[AM05] tetragonal ZrNiGe4 (P4/mmm), under biaxial strain of +1% in the (001) plane: electronic density of states near the Fermi level (within about 0.2 eV) = 0.455 states/eV per atom
[HSE06] YInGaN3, (100) surface slab, ~11 Å thick, indexed on the ordered crystal's axes, outermost N replaced by As: electronic density of states near the Fermi level (within about 0.2 eV) = 0.062 states/eV per atom
[r²SCAN] CuIn2Bi (R3m), +2.4% biaxial strain in the (0001) plane: electronic density of states near the Fermi level (within about 0.2 eV) = 0.377 states/eV per atom, Fermi velocity averaged over the Fermi surface = 9.971 10⁵ m/s, ⟨σ∥⟩ (tension positive) = 1.558 GPa
[HISS] rhombohedral ordered Ge0.1Sn0.9 (R3m), under biaxial strain of -1.5% in the (0001) plane: electronic density of states near the Fermi level (within about 0.2 eV) = 0.025 states/eV per atom, energy difference ΔE with respect to the unstrained lattice = 5.513 meV per atom, ⟨σ∥⟩ (tension positive) = -1.819 GPa
[PBEsol] monoclinic AgZn4Al2 (C2/m), at the lattice parameters of MgZn4Al2 (remark: doubtful): electronic density of states near the Fermi level (within about 0.2 eV) = 0.344 states/eV per atom
[vdW-DF-cx] cubic Mn6FeGaO2 (Fm-3m): electronic density of states near the Fermi level (within about 0.2 eV) = 0.902 states/eV per atom, spin polarization ratio near the Fermi energy = -10.11 %, largest on-site spin moment = 2.806 Bohr magnetons
[LDA] tetragonal FeZn2Cu (P4/mmm): electronic density of states near the Fermi level (within about 0.2 eV) = 0.496 states/eV per atom, Fermi velocity averaged over the Fermi surface = 4.723 10⁵ m/s, spin polarization ratio near the Fermi energy = -31.02 %, largest on-site spin moment = 2.154 Bohr magnetons
[r²SCAN] CrSi (Pm-3m): electronic density of states near the Fermi level (within about 0.2 eV) = 0.630 states/eV per atom, Fermi velocity averaged over the Fermi surface = 3.557 10⁵ m/s, spin polarization ratio near the Fermi energy = -76.84 %, largest on-site spin moment = 1.901 Bohr magnetons